Simulation summary

Calculations on La4IrPd (C2/c, monoclinic) with DFT-r2SCAN yield an average Bader volume of La of 30.1 Å³, an average Bader volume of Ir of 36.4 Å³ and an average Bader volume of Pd of 35.4 Å³.
Calculations on C2H14B2N2 (P21/c) with r2SCAN+rVV10 yield a ⟨q_Bader⟩(C) of 0.29 e, a ⟨q_Bader⟩(H) of -0.12 e, a ⟨q_Bader⟩(B) of 1.99 e and a ⟨q_Bader⟩(N) of -1.43 e.
With HSE06+BSE, we obtain for In2Ti2O7 (C2/m) (-3% biaxial strain in the (001) plane) an exciton binding energy (lowest direct state) of 0.684 eV, a lowest dipole-allowed exciton energy of 4.226 eV and a BSE refractive index at 589 nm of 2.155.
Calculations on LiCr3O8 (C2/m, monoclinic) with r2SCAN+U yield a mh* along b of 6.1 m_0 and a hole effective mass at 6° from [101] of 22 m_0.
With DFT-r2SCAN, we obtain for GaAl (C2/m, monoclinic) a rigidity modulus of 12.3 GPa, an elastic modulus of 34.8 GPa, a Poisson's ratio of 0.42, a ρ_calc of 4.85 g/cm³, a bulk modulus of 73.4 GPa and an elastic anisotropy (universal index) of 0.79.
Calculations on YI3(0001) [R-3] on a CaF2(111) [Fm-3m] substrate with r2SCAN+rVV10 yield a work of separation W_sep of 0.184 J m⁻², a shortest interatomic distance across the interface of 3.25 Å and an interface dipole barrier of -0.171 eV.
Calculations on Ti3Zn2NiInAl2 (Amm2, orthorhombic) with DFT-PBEsol yield a lowest optical phonon frequency at Γ (imaginary shown as negative) of 102.8 cm⁻¹.
Calculations on Ba6Y2Co4O15 (P2/c, monoclinic) with r2SCAN+U and PBEsol+U yield a static εr of 22.
Calculations on SrNi2Sn (R-3m, rhombohedral) with DFT-r2SCAN yield a Sr 4d PDOS at EF (states/eV/Sr atom) of 0.26, a Ni 3d PDOS at EF (states/eV/Ni atom) of 0.62, a Sn 5s PDOS at EF (states/eV/Sn atom) of 0.021 and a Sn 5p PDOS at EF (states/eV/Sn atom) of 0.46.
With rVV10, we obtain for C4H10O (P1, triclinic) a theoretical minimum direct band gap of 5.681 eV.
With HSEsol, we obtain for ScInS3 (I4_1/amd, tetragonal) a formation enthalpy of -1.4 eV/atom.
With HISS+SOC, we obtain for Cs2PbCl6 (caesium hexachloroplumbate(IV)) (P-3m1, trigonal) a CBM effective mass of 0.76 m_0.